B6O (R-3m) was studied in r2SCAN meta-GGA (remark: without LO-TO splitting), where its highest optical phonon frequency at Γ equals 1152 1/cm. MoTa (Amm2) was studied in r2SCAN meta-GGA, where its mean atomic volume equals 16.7 A^3/atom. WSBr4 (P-1) (keeping the WSCl4 lattice) was studied in rev-vdW-DF2, where its calculated E_g equals 0.93 eV. Within r2SCAN meta-GGA, Ni3Cu3Pt2Co4 (Pmc2_1) ((2,2) superlattice) is found to have a net magnetic moment μ of 0.85 μB/atom. Al4N3P (Cm) was studied in r2SCAN meta-GGA, where its lowest zone-centre optic mode frequency (negative when imaginary) equals 160.0 1/cm. Pd3S (Cmcm) was studied in HSE06 hybrid DFT, where its E_f equals -0.40 eV/atom. RuFeScP2 (I-4m2) was studied in r2SCAN meta-GGA, where its shortest Fe–P bond length equals 2.25 Å, its shortest Ru–P bond length equals 2.25 Å and its shortest Sc–P bond length equals 2.96 Å. Li3CuB3O7 (P-1) was studied in r2SCAN meta-GGA, where its mean atomic volume equals 9.7 A^3/atom. Within GGA-PBEsol, AlCuCo2 (P4/mmm) is found to have a density of states within about 0.2 eV of the Fermi energy of 1.153 states/eV per atom, an average Fermi velocity of 2.056 10⁵ m/s, a spin polarisation in the vicinity of the Fermi level of -70.98 % and a maximum spin magnetic moment on a single atom of 0.976 μB. CsBe4P3 (P4/mmm) was studied in GGA-PBEsol (remark: doubtful), where its mean high-frequency relative permittivity equals 8.534 and its directionally averaged long-wavelength refractive index equals 2.921. Within r²SCAN shifted to the HSE06 gap, MnY3Na3S8 (R-3m) is found to have a calculated blueshift of the absorption onset from the bandgap of 0.33 eV, a photon energy hν at the 10 per micron onset of direct absorption of 1.90 eV, an optical absorption coefficient for vertical transitions at a wavelength of 589 nm of 11 per μm and an ideal solar cell efficiency for a 0.5 μm thick absorber with direct absorption only of 24.0 %. Within r2SCAN meta-GGA, Al7AgSr2 (P4mm) is found to have a modulus of rigidity of 41.2 GPa, an E of 101 GPa, a transverse contraction ratio of 0.23, a density ρ of 3.58 g/cc, a bulk modulus (K) of 61.9 GPa and an A_U of 0.12.